| Formula | Space group | Theory | Remark | Net moment per formula unit [μB] |
|---|---|---|---|---|
| FePtSi | P6_3/mmc | PBEsol | another spin order may be lower | 2.35 |
| Hf5Si3N | I4/mcm | r2SCAN+rVV10 | - | 0.00 |
| Fe6Al5Ga3 | Pm | r²SCAN | doubtful; another spin order may be lower | 9.14 |
| In2Ti3S8 | C2/m | r²SCAN | - | 0.00 |
| PbGeS3 | P21/c | r2SCAN+rVV10 | - | 0.00 |
| LaO(NO3) | Pcca | r²SCAN | - | 0.00 |
| CaSc2S4 | P2_1/m | r²SCAN | - | 0.00 |
| LiIn2SbTe2 | I-4m2 | r²SCAN | - | 0.00 |
| Pb3CrO6 | Cmc2_1 | r²SCAN | - | 0.00 |
| Sr2NiTeO6 | I4/m | r2SCAN+U | - | 0.00 |
| NiIrSb2 | Pnnm | r²SCAN | - | 0.00 |
| 1:2 ordered perovskite Ba3MgNb2O9 | - | r²SCAN | - | 0.00 |
| BeThO3 | P21 | r2SCAN+rVV10 | - | 0.00 |
| Rb2MnZr3O8 | R3m | r2SCAN+U | - | 0.00 |
| CsHgSbTe3 | Pbca | r²SCAN | - | 0.00 |
| Y2GaAl | P21/m | r²SCAN | - | 0.53 |
| ZnCrF6 | R-3 | MVS | - | 2.0 |
| YCo2Ni2Sn | Cmmm | rVV10 | another spin order may be lower | 2.01 |
| Na4SiSe4 | P-43n | r2SCANh | - | 0.00 |
| CaCuSF | P4/nmm | HSE06 | - | 0.00 |
| Co3Pt4Cu | I4/mmm | r²SCAN | the magnetic order is undecided | 8.0 |
| KNaAu2S4 | P4/mnc | r²SCAN | - | 0.00 |
| MnAu4Ag | P4/mmm | BEEF-vdW | not the ground state | 4.33 |
| ScIn3S6 | Pmm2 | r2SCAN+rVV10 | - | 0.00 |